Calculated properties

| Compound | Space group | Theory | Result |
|---|---|---|---|
| Ge2Cd2SeTe3 | Pmmm | r2SCAN | unit cell volume 210.3 Å³; number of atoms in the cell 8 |
| Sr2CuCoO6 | P4/mmm | PBEsol | volume of the unit cell 110.4 Å³; number of formula units Z 1 |
| La6Co13Pb | I4/mcm | r2SCAN | volume of the unit cell (80 atoms) 1532 Å³ |
| Ti2CN | Cm | PET-OMat-S (machine-learned potential) | cell volume V (24 atoms) 237.5 Å³ |